Computed values

1. LiCrAl6 (space group P4/mmm, No. 123): DFT (r2SCAN) plasma energy 3.81 eV, √⟨v_F²⟩ 6.31 ×10⁵ m/s, ρ0λ product 22.8 ×10⁻¹⁶ Ω m², ħω_p,min 3.68 eV, plasma frequency along the direction where it is highest 3.88 eV, ρλ along the most favorable axis 21.9 ×10⁻¹⁶ Ω m²
2. Ba3Ag4In4 (space group Immm): DFT (r2SCAN) plasma energy 3.86 eV, √⟨v_F²⟩ 4.90 ×10⁵ m/s, ρ0λ product 17.7 ×10⁻¹⁶ Ω m², ħω_p,min 3.04 eV, plasma frequency along the direction where it is highest 4.33 eV, ρλ along the most favorable axis 14.0 ×10⁻¹⁶ Ω m²
3. Zr3Zn2In (space group P4/mmm, No. 123): DFT (r2SCAN) plasma energy 3.28 eV, √⟨v_F²⟩ 3.31 ×10⁵ m/s, ρ0λ product 16.5 ×10⁻¹⁶ Ω m², ħω_p,min 2.68 eV, plasma frequency along the direction where it is highest 3.55 eV, ρλ along the most favorable axis 13.5 ×10⁻¹⁶ Ω m²
4. Y7CuS5 (space group Cmcm): DFT (r2SCAN) plasma energy 2.83 eV, √⟨v_F²⟩ 3.65 ×10⁵ m/s, ρ0λ product 24.1 ×10⁻¹⁶ Ω m², ħω_p,min 2.30 eV, plasma frequency along the direction where it is highest 3.32 eV, ρλ along the most favorable axis 18.1 ×10⁻¹⁶ Ω m²
5. LiEu2 (space group I4/mmm, No. 139): DFT (r2SCAN) plasma energy 1.97 eV, √⟨v_F²⟩ 2.12 ×10⁵ m/s, ρ0λ product 30.1 ×10⁻¹⁶ Ω m², ħω_p,min 0.88 eV, plasma frequency along the direction where it is highest 2.33 eV, ρλ along the most favorable axis 21.6 ×10⁻¹⁶ Ω m²
6. Mg5Pt6Sn (space group Cmmm): DFT (r2SCAN) plasma energy 6.22 eV, √⟨v_F²⟩ 10.6 ×10⁵ m/s, ρ0λ product 14.3 ×10⁻¹⁶ Ω m², ħω_p,min 5.01 eV, plasma frequency along the direction where it is highest 7.79 eV, ρλ along the most favorable axis 8.99 ×10⁻¹⁶ Ω m²
7. CaRh3Sb2 (space group C2/m, No. 12): DFT (r2SCAN) plasma energy 2.34 eV, √⟨v_F²⟩ 3.07 ×10⁵ m/s, ρ0λ product 29.0 ×10⁻¹⁶ Ω m², ħω_p,min 1.29 eV, plasma frequency along the direction where it is highest 3.13 eV, ρλ along the most favorable axis 16.4 ×10⁻¹⁶ Ω m²
8. Mo2BC (molybdenum boron carbide) (space group Cmcm, No. 63): DFT (r2SCAN) plasma energy 4.84 eV, √⟨v_F²⟩ 5.08 ×10⁵ m/s, ρ0λ product 11.3 ×10⁻¹⁶ Ω m², ħω_p,min 3.14 eV, plasma frequency along the direction where it is highest 5.56 eV, ρλ along the most favorable axis 8.76 ×10⁻¹⁶ Ω m²